crystal & symmetry & method & result \\
\hline
K6OBr2Cl2 & No. 12 & r²SCAN+rVV10 & mean Bader basin volume (K) 21.9 Å³; mean Bader basin volume (O) 23.6 Å³; mean Bader basin volume (Br) 47.2 Å³; mean Bader basin volume (Cl) 38.1 Å³ \\
In4IrRh2 & No. 166 & r²SCAN & mean Bader basin volume (Rh) 19.5 Å³; mean Bader basin volume (Ir) 20.0 Å³; mean Bader basin volume (In) 17.4 Å³ \\